First-principles data

Rh2IrPt4Cu2 (I4mm)
functional: DFT (PBEsol)
cell volume (18 atoms): 248.4 Å³
volume per atom: 13.80 Å³

Rb2Sn2O3 (R-3m)
functional: MACE-MPA-0+D3(BJ) (machine-learned potential)
unit cell volume (hexagonal axes): 500.3 Å³
number of formula units Z: 3

V3PN (Cmcm)
functional: DFT (PBE)
cell volume V: 222.8 Å³
number of formula units Z: 4

PdFeSb (P4/nmm, #129)
functional: rVV10
cell volume V: 105.6 Å³
number of atoms in the cell: 6

W2V2Se7Te (P3m1, #156)
functional: PBE+D3(BJ)
conventional cell volume: 240.8 Å³
number of formula units Z: 1

InNa3SiO5 (Pna21, #33)
functional: DFT (r2SCAN)
unit cell volume: 557.6 Å³
number of atoms in the cell: 40

Ga2Ir2CoFeTi2 (P-4m2, #115)
functional: DFT (r2SCAN)
conventional cell volume: 107.0 Å³
number of formula units Z: 1
volume per atom: 13.37 Å³

ZnTa4GeC2 (P-6m2, #187)
functional: DFT (PBEsol)
unit cell volume (Z = 1): 111.9 Å³
volume per atom: 13.99 Å³

ReWTa (Amm2, #38)
functional: DFT (r2SCAN)
volume of the unit cell (12 atoms): 193.6 Å³

scacchite (MnCl2)
functional: rev-vdW-DF2
remark: not the ground state
unit-cell volume (hexagonal axes, 9 atoms): 201.8 Å³

ordered Hg0.75Mg0.25S0.25Te0.75 (R3m, #160)
functional: DFT (PBEsol)
cell volume (hexagonal axes): 766.5 Å³
number of atoms in the cell: 24

ordered NbAs0.5P0.5 (Pc, #7)
functional: DFT (PBEsol)
volume of the unit cell (8 atoms): 130.8 Å³
volume per atom: 16.35 Å³